First-principles data

Crystal & Space group & Theory & Result \\
\hline
cubic Ti$_{2}$C & - & GFN1-xTB (tight binding) & conventional cell volume (Z = 16) 609.9 Å³; volume per atom 12.71 Å³ \\
Ti4TaNb2Hg & I4/mmm & r2SCAN meta-GGA & unit cell volume (Z = 2) 279.0 Å³ \\
Ag$_{2}$AlGaS$_{4}$ & I$\bar{4}$ & PBEsol+D3(BJ) & volume of the unit cell 323.4 Å³; number of formula units Z 2 \\
HfSn$_{2}$S$_{6}$ & R$\bar{3}$ & HSE06+D3(BJ) & unit cell volume (hexagonal axes) 590.4 Å³; number of atoms in the cell 27; volume per atom 21.87 Å³ \\
Hf$_{4}$Pd$_{2}$Ag$_{3}$Au$_{3}$ & I4mm & DFT (PBEsol) & conventional cell volume (Z = 2) 419.1 Å³ \\
ZrVP & Pnma & DFT (PBEsol) & cell volume (12 atoms) 179.1 Å³; volume per atom 14.93 Å³ \\
Cr$_{2}$Ni$_{6}$Pd & C2/m & r2SCAN meta-GGA & unit cell volume (18 atoms) 206.5 Å³ \\
Cs$_{5}$Co$_{2}$F$_{12}$ & Cmmm & r2SCAN+U & volume of the unit cell 1509 Å³; number of formula units Z 4; volume per atom 19.86 Å³ \\
BaSrGdNbO6 & F-43m & r2SCAN meta-GGA & unit-cell volume 607.2 Å³; number of formula units Z 4; volume per atom 15.18 Å³ \\
Ba$_{2}$GeO$_{4}$ & Fddd & SCAN+rVV10 & volume of the unit cell (Z = 8) 1021 Å³ \\
ordered ZnS$_{0.5}$Se$_{0.5}$ & P3m1 & DFT (PBEsol) & unit-cell volume 249.6 Å³; number of atoms in the cell 12; volume per atom 20.80 Å³ \\
AgPbSeF & P4/nmm & r2SCAN+rVV10 & conventional cell volume (Z = 2) 158.9 Å³ \\
CaHfCu$_{2}$ & P4/mmm & r2SCAN meta-GGA & volume of the conventional unit cell (4 atoms) 76.78 Å³ \\
Rh$_{2}$NiSb & I4/mmm & HISS & unit cell volume (8 atoms) 114.7 Å³; volume per atom 14.34 Å³ \\
Hf$_{2}$GaO & P6$_{3}$/mmc & r2SCAN meta-GGA & unit cell volume (Z = 2) 121.6 Å³ \\
CaThTcH$_{6}$ & F$\bar{4}$3m & r2SCAN meta-GGA & volume of the unit cell (Z = 4) 388.8 Å³ \\